Simulation summary

triclinic Ag2 Ga2 Mg2 S3 Se3 (P1) was studied in DFT-PBEsol, where its unit-cell volume equals 278.1 Å³ and its number of formula units Z equals 1. Within r2SCAN0, rhombohedral Na2 O6 Se1 Si1 (R3) is found to have a unit cell volume (hexagonal axes, Z = 3) of 306.8 Å³. Within DFT-r2SCAN, Pb2ScO3F (P4/nmm) is found to have a unit-cell volume of 218.2 Å³ and a number of formula units Z of 2. Within DFT-r2SCAN, Na2CrO2 (P-3m1) is found to have a unit cell volume of 133.9 Å³ and a number of formula units Z of 2. Within DFT (LDA), tetragonal Al6 Ni5 Rh1 (P4/mmm) is found to have a cell volume of 139.8 Å³ and a number of formula units Z of 1. Within DFT-r2SCAN, tetragonal Mn2 Sb1 Se1 Tl1 (I4mm) is found to have a unit cell volume of 266.6 Å³, a number of formula units Z of 2 and a volume per atom of 26.66 Å³. Within DFT-r2SCAN, trigonal Ba1 Mg1 N2 Zn1 (P$\bar{3}$m1) is found to have a cell volume V of 151.3 Å³ and a number of formula units Z of 2. tetragonal strontium titanium oxide (SrTiO$_{3}$) (P4mm) was studied in DFT-PBE, where its unit-cell volume equals 61.62 Å³ and its number of atoms in the cell equals 5. Within DFT-r2SCAN, monoclinic Ba2 O6 Pb1 Zr1 (C2/m) is found to have a cell volume V (Z = 2) of 305.2 Å³. CuZn2InSe4 (I-42m) was studied in DFT-PBE, where its conventional cell volume (Z = 2) equals 392.6 Å³. Within PET-MAD-S 1.6 (machine-learned potential), rhombohedral C10 Si8 Sn1 Zr1 (R3m) is found to have a cell volume V (hexagonal axes, Z = 3) of 689.5 Å³. orthorhombic Co6 Ni5 Pd1 (Immm) was studied in EAM (force field), where its unit cell volume (24 atoms) equals 273.8 Å³. tetragonal Bi2 In4 P1 Sb1 (I$\bar{4}$) was studied in DFT-r2SCAN, where its unit cell volume equals 544.5 Å³, its number of formula units Z equals 2 and its volume per atom equals 34.03 Å³. Within DFT-PBEsol, Sr2MgZn (R3m) is found to have a unit cell volume (hexagonal axes, 12 atoms) of 441.5 Å³. trigonal Br1 H2 N3 Sr6 (P$\bar{3}$m1) was studied in DFT-r2SCAN, where its unit cell volume equals 256.3 Å³ and its number of formula units Z equals 1. Ca2BiSb2 (Immm) was studied in r2SCAN+rVV10, where its unit-cell volume equals 300.0 Å³ and its number of atoms in the cell equals 10. Within SevenNet-l3i5 (machine-learned potential), orthorhombic discandium trisulfide (Sc$_{2}$S$_{3}$) (Fddd) is found to have a unit cell volume (80 atoms) of 1721 Å³ and a volume per atom of 21.51 Å³. Within DFT-r2SCAN, EuRhSi3 (I4mm) is found to have a conventional cell volume (10 atoms) of 174.3 Å³. Within r2SCAN+D3(BJ)+SOC, corundum-type indium sesquioxide (R$\bar{3}$c) is found to have a conventional cell volume (hexagonal axes) of 379.4 Å³ and a number of atoms in the cell of 30. Within r2SCAN+rVV10, monoclinic Li2 Se3 Sn1 (Cc) is found to have a unit cell volume of 605.8 Å³ and a number of atoms in the cell of 24. ZnGeAs2 (R3m) was studied in DFT-PBEsol, where its unit cell volume (hexagonal axes) equals 271.3 Å³ and its number of atoms in the cell equals 12. β-cristobalite SiO2 (I-42d) was studied in PET-OMat-S (machine-learned potential), where its conventional cell volume equals 187.0 Å³ and its number of atoms in the cell equals 12. hexagonal Au3 Ca7 (P6$_{3}$mc) was studied in DFT-r2SCAN, where its unit-cell volume equals 623.8 Å³ and its number of formula units Z equals 2. Within r2SCAN+U, tetragonal F13 K3 Sc2 V2 (I4/mmm) is found to have a volume of the unit cell of 538.4 Å³ and a number of atoms in the cell of 40.